First-principles data

Task: estimate the r²SCAN result for MgSc4ON4 in No. 87.
Answer: mass density 4.12 g/cm³, E_compound − E_competing phases 56 meV per atom and E_coh 6.26 eV/atom

Task: estimate the r2SCAN + SOC result for electrons in Tl2AlF5 in Cmcm.
Answer: peak thermoelectric power factor per relaxation time at 300 K 6.1 ×10¹⁰ W/(m K² s), peak thermoelectric power factor per relaxation time at 600 K 20 ×10¹⁰ W/(m K² s) and peak thermoelectric power factor per relaxation time at 900 K 34 ×10¹⁰ W/(m K² s)

Q: What does HSE06 give for TiNbNiAl5 in No. 3?
A: The calculated energy gap is 0.0 eV.

Task: estimate the r²SCAN result for TiMnCoGe in No. 216.
Answer: centre of the most intense infrared absorption band 276 cm⁻¹, infrared intensity I_IR of the strongest IR-active phonon 2212 km/mol, summed IR intensity ΣI_IR 5283 km/mol and frequency of the highest polar LO mode 371 cm⁻¹

Q: What does r2SCAN+rVV10 give for C16H10F2N2 in No. 14?
A: The C 2p orbital occupancy per atom is 2.8, the occupied C 2p band center relative to the valence band maximum is -5.03 eV, the H 1s orbital occupancy per atom is 0.7, the occupied H 1s band center relative to the valence band maximum is -5.90 eV, the N 2p orbital occupancy per atom is 3.6 and the occupied N 2p band center relative to the valence band maximum is -3.94 eV.

Q: What does r²SCAN give for TlAg2GaF6 in No. 148?
A: The electric field gradient V_zz at Tl is 5.89 ×10²¹ V/m², the η of the EFG at Tl is 0.00, the electric field gradient V_zz at Ag is 7.35 ×10²¹ V/m², the η of the EFG at Ag is 0.00, the electric field gradient V_zz at Ga is 0.129 ×10²¹ V/m² and the η of the EFG at Ga is 0.00.

Q: What does r²SCAN give for Mg2CuAuBi2 in No. 6?
A: The g(E_F) is 0.15 per eV per atom.

Task: estimate the r²SCAN result for inverse Heusler Mn2CoSi.
Answer: shear modulus G 117 GPa, Young's modulus E 284 GPa, Poisson ratio 0.22, mass density 7.30 g/cm³, hydrostatic bulk modulus 168 GPa and universal anisotropy index A^U 0.19

Task: estimate the r²SCAN result for CuMg2GaS4 in No. 121.
Answer: mass density 3.13 g/cm³, E_compound − E_competing phases 38 meV per atom and E_coh 3.90 eV/atom

Task: estimate the r2SCAN+rVV10 result for C7H3NO4Pb(10-1) in No. 14 (top layer H (out of OH2), then O (out of CO), CH, C, O, half a plane of Pb2C4, O, C (out of CO), C, OH (out of OH2) and N, from the bulk band edges).
Answer: surface ionisation energy 6.2 eV

Task: estimate the r²SCAN result for Y3AuAl3 in C2/m.
Answer: mean Bader effective charge Q_B of Y 1.56 e, mean Bader effective charge Q_B of Au -2.76 e and mean Bader effective charge Q_B of Al -0.64 e

Q: What does r2SCAN+rVV10 give for NaNdSe2 in No. 166?
A: The elastic stiffness constant C11 is 91.4 GPa, the elastic stiffness constant C12 is 24.7 GPa, the elastic stiffness constant C13 is 22.8 GPa, the elastic stiffness constant C33 is 55.5 GPa, the elastic stiffness constant C44 is 24.2 GPa and the elastic stiffness constant C14 is 5.2 GPa.

Q: What does r²SCAN give for glassy Co-P-B (24 at.% P and 14 at.% B, balance Co) (remark: a learned potential made the glass)?
A: The ρ is 7.37 g/cm³.

Q: What does r²SCAN give for Y4Mg3Fe in No. 123?
A: The unscreened intraband plasma energy is 2.98 eV, the smallest principal Drude plasma energy ħω_p is 2.74 eV, the lowest plasmon energy is 11.89 eV, the plasmonic quality factor −ε_1/ε_2 at 633 nm is 0.11, the fraction of incident sunlight absorbed by an opaque specimen is 44 % and the luminous transmittance of a 10 nm thick film is 31 %.

Task: estimate the r²SCAN result for Sc6AuC4 in No. 63.
Answer: average Bader volume per Sc atom 10.5 Å^3, average Bader volume per Au atom 31.2 Å^3 and average Bader volume per C atom 18.7 Å^3

Task: estimate the r2SCAN+U result for CeCm(PO4)2 in No. 119.
Answer: energy separation to the next valence band of the same spin 2.88 eV and energy distance to the opposite-spin VBM 2.41 eV

Task: estimate the r²SCAN result for CaPt2In3 in No. 224.
Answer: λ_dip (reflectance) 480 nm and minimum reflectance of the dip 44 %

Q: What does r²SCAN give for BaSrPdPtH8 in No. 8?
A: The mass density is 5.564 g/cm³, the mean nearest-neighbour (NN) spacing is 1.820 Å, the lattice parameter a is 8.473 Å, the cell length b is 5.038 Å, the length of lattice vector c is 8.469 Å and the cell angle beta (conventional cell) is 118.0 degrees.

Q: What does r2SCAN+rVV10 give for a-Hf–Al–Zr–O (22.4 at.% Hf, 10.2 at.% Al, 2.5 at.% Zr and 65 at.% O) (remark: a learned potential made the glass)?
A: The ρ is 7.759 g/cm³, the elastic modulus is 155.998 GPa, the average coordination number of the cations is 5.899, the average distance between bonded atoms is 2.041 Å and the energy of formation is -3.591 eV/atom.

Task: estimate the r²SCAN result for La4Cu3Ag in No. 25 (remark: metallic, and in good metals electrons carry most of the heat).
Answer: bulk modulus divided by modulus of rigidity 4.73, longitudinal sound velocity v_L 3.03 km s⁻¹, transverse wave speed c_T 1.23 km s⁻¹, average sound velocity 1.39 km s⁻¹, Debye temperature T_D 140 K and lower limit of lattice thermal conductivity 0.35 W m-1 K-1

Task: estimate the DD-RSH-CAM result for ordered Ga0.75Al0.25P0.5As0.5 in No. 42.
Answer: calculated lowest direct band-gap energy E_dir 2.095 eV

Task: estimate the r²SCAN result for Ni3Rh3Ir2 in No. 12.
Answer: elastic stiffness constant C11 485 GPa, elastic stiffness constant C12 125 GPa, elastic stiffness constant C13 199 GPa, elastic stiffness constant C22 469 GPa, elastic stiffness constant C23 192 GPa and elastic stiffness constant C33 397 GPa

Task: estimate the PBEsol result for Pb2HgSe3 in No. 71.
Answer: atomic volume 27 Å^3/atom

Q: What does HSE06 give for CuAlTeSe in No. 24?
A: The high-frequency relative permittivity is 7.11, the RI is 2.67, the linear birefringence is 0.013, the reflectivity below the band gap is 0.207 and the electronic polarizability is 15.7 Å³ per formula unit.

Q: What does r2SCAN+rVV10 give for antimony-121 Mössbauer spectra of SbAs3 in No. 160?
A: The Sb Mössbauer isomer shift with respect to InSb is -2.82 mm/s, the Sb quadrupole interaction eQV_zz is 4.03 mm/s, the electric field gradient V_zz at Sb is -9.20 ×10²¹ V/m² and the η of the EFG at Sb is 0.00.

Q: What does r²SCAN give for ordered Ti2Ga2.5Al0.5 in No. 83?
A: The electric field gradient V_zz at Ti is 2.62 ×10²¹ V/m², the η of the EFG at Ti is 0.80, the magnitude of C_Q(Ti) is 15.6 MHz, the max. NQR freq. (Ti) is 3.12 MHz, the electric field gradient V_zz at Al is -2.33 ×10²¹ V/m² and the η of the EFG at Al is 0.00.

Q: What does r2SCAN+U give for Cs2NpO2(SO4)2 in No. 14?
A: The calculated min. direct gap is 1.99 eV and the bandgap calculated with spin–orbit coupling (SOC) is 1.62 eV.

Task: estimate the r2SCAN with HSE06 band edges result for Li on Mg's site in MgAu2F8 in P21/c (remark: further charges may be stable).
Answer: zero-phonon line for electron capture in charge state 0 2.49 eV, d_FC (electron capture, initial charge state 0) 0.74 eV, mean phonon energy ħω for electron capture at q = 0 59 meV, lower bound on the Huang–Rhys factor S for electron capture in charge state 0 12.4, classical electron capture barrier for charge state 0 1.05 eV and luminescence band maximum for radiative capture of an electron by the defect with charge 0 1.76 eV

Task: estimate the r2SCAN+rVV10 result for CsK3Cu2P2 in Pm.
Answer: conduction-band density-of-states effective mass 0.47 m_0, N_C (300 K) 8e+18 cm⁻³, energy separation to the next conduction band 0.72 eV, m_h 4.3 m_0, hole DOS mass m_dh 5.3 m_0 and effective DOS N_v (T = 300 K) 3.1e+20 cm⁻³

Task: estimate the r2SCAN+rVV10 result for a-In–Hf–Zr–O (24.3 at.% In, 9 at.% Hf, 4.1 at.% Zr and 62.6 at.% O) (remark: a learned potential made the glass).
Answer: ρ 7.33 g/cm³

Q: What does r²SCAN give for CrMnAs2 in No. 51?
A: The enthalpy of formation is -0.4 eV/atom.

Q: What does r²SCAN give for BaSn2 in No. 164?
A: The enthalpy of formation is -0.7 eV/atom.